Simulation summary

Within r²SCAN, CsZr2Te6 (Immm) (wavelength: 633, thickness: 10) is found to have a chroma C* of 2, a share of sunlight that a flat surface absorbs of 60 %, a share of daylight that a film 10 nm thick passes of 54 % and a width of the hyperbolic range of photon energy of 1.16 eV.

Within GGA-PBEsol, NbW2Al (P42/mmc) (wavelength: 633, thickness: 10) is found to have a chroma C* of 2, a share of sunlight that a flat surface absorbs of 39 %, a transmittance of daylight through a film 10 nm thick of 17 %, a width of the hyperbolic range of photon energy of 0.00 eV, a contrast of the reflectance between polarisations at 633 nm of 0 points and a mean absorption of a small sphere in water from 400 to 700 nm of 9.7 μm² per μm³.

ZrNiP (P6<sub>3</sub>/mmc) (wavelength: 633, thickness: 10) was studied in r²SCAN, where its chroma C* equals 3, its share of sunlight that a flat surface absorbs equals 52 %, its share of daylight that a film 10 nm thick passes equals 31 % and its width of the hyperbolic range of photon energy equals 0.00 eV.

LaZn<sub>2</sub>Al<sub>2</sub> (I4/mmm) (wavelength: 633, thickness: 10) was studied in GGA-PBEsol, where its chroma C* equals 1, its share of sunlight that a flat surface absorbs equals 38 %, its transmittance of daylight through a film 10 nm thick equals 17 %, its width of the hyperbolic range of photon energy equals 0.00 eV and its contrast of the reflectance between polarisations at 633 nm equals 7 points.

BiTaSe2 (P-6m2) (wavelength: 633, thickness: 10) was studied in r2SCAN+rVV10, where its chroma C* equals 13, its share of sunlight that a flat surface absorbs equals 46 %, its share of daylight that a film 10 nm thick passes equals 47 % and its width of the hyperbolic range of photon energy equals 0.46 eV.

CaYPd<sub>4</sub>Au<sub>2</sub> (I4/mmm) (wavelength: 633, thickness: 10) was studied in r²SCAN, where its chroma C* equals 4, its share of sunlight that a flat surface absorbs equals 46 %, its transmittance of daylight through a film 10 nm thick equals 23 %, its width of the hyperbolic range of photon energy equals 0.00 eV and its contrast of the reflectance between polarisations at 633 nm equals 10 points.

BaSrZn (I4mm) (wavelength: 633, thickness: 10) was studied in GGA-PBE, where its chroma C* equals 7, its share of sunlight that a flat surface absorbs equals 38 %, its transmittance of daylight through a film 10 nm thick equals 48 %, its width of the hyperbolic range of photon energy equals 0.00 eV and its contrast of the reflectance between polarisations at 633 nm equals 8 points.

Pt<sub>2</sub>ZnIn<sub>2</sub>Sn (P-4m2) (wavelength: 633, thickness: 10) was studied in r²SCAN, where its chroma C* equals 28, its share of sunlight that a flat surface absorbs equals 25 %, its transmittance of daylight through a film 10 nm thick equals 49 %, its width of the hyperbolic range of photon energy equals 0.00 eV and its contrast of the reflectance between polarisations at 633 nm equals 4 points.

Within GGA-PBEsol, BaRe<sub>2</sub>P<sub>2</sub> (I4/mmm) (wavelength: 532, thickness: 10) is found to have a chroma C* of 13, a share of sunlight that a flat surface absorbs of 47 %, a transmittance of daylight through a film 10 nm thick of 37 %, a width of the hyperbolic range of photon energy of 0.41 eV and a contrast of the reflectance between polarisations at 532 nm of 3 points.

C15 MgZn2 (Fd-3m) (wavelength: 250, thickness: 10) was studied in GGA-PBEsol, where its chroma C* equals 2, its share of sunlight that a flat surface absorbs equals 19 %, its transmittance of daylight through a film 10 nm thick equals 11 %, its width of the hyperbolic range of photon energy equals 0.00 eV and its contrast of the reflectance between polarisations at 250 nm equals 0 points.

YMg5Pt (P4/mmm) (wavelength: 633, thickness: 10) was studied in GGA-PBEsol, where its chroma C* equals 3, its share of sunlight that a flat surface absorbs equals 36 %, its transmittance of daylight through a film 10 nm thick equals 32 %, its width of the hyperbolic range of photon energy equals 0.00 eV and its contrast of the reflectance between polarisations at 633 nm equals 7 points.

Au<sub>2</sub>Al<sub>6</sub>Si (P-62m) (wavelength: 633, thickness: 10) was studied in GGA-PBEsol, where its chroma C* equals 3, its share of sunlight that a flat surface absorbs equals 20 %, its transmittance of daylight through a film 10 nm thick equals 11 %, its width of the hyperbolic range of photon energy equals 0.00 eV, its contrast of the reflectance between polarisations at 633 nm equals 1 points and its mean absorption of a small sphere in water from 400 to 700 nm equals 6.7 μm² per μm³.

half-Heusler MgPtSb (wavelength: 633, thickness: 10) was studied in GGA-PBEsol, where its chroma C* equals 19, its share of sunlight that a flat surface absorbs equals 43 %, its share of daylight that a film 10 nm thick passes equals 62 % and its width of the hyperbolic range of photon energy equals 0.00 eV.

LuAl2B6 (P6/mmm) (wavelength: 633, thickness: 10) was studied in GGA-PBEsol, where its chroma C* equals 13, its share of sunlight that a flat surface absorbs equals 47 %, its transmittance of daylight through a film 10 nm thick equals 45 %, its width of the hyperbolic range of photon energy equals 0.00 eV and its contrast of the reflectance between polarisations at 633 nm equals 5 points.

SrTlIn (P6<sub>3</sub>mc) (wavelength: 275, thickness: 10) was studied in r²SCAN, where its chroma C* equals 3, its share of sunlight that a flat surface absorbs equals 38 %, its transmittance of daylight through a film 10 nm thick equals 15 %, its width of the hyperbolic range of photon energy equals 0.00 eV and its contrast of the reflectance between polarisations at 275 nm equals 23 points.

VMo11 (Immm) (wavelength: 633, thickness: 10) was studied in r²SCAN, where its chroma C* equals 0.00, its share of sunlight that a flat surface absorbs equals 34 %, its share of daylight that a film 10 nm thick passes equals 14 % and its width of the hyperbolic range of photon energy equals 0.00 eV.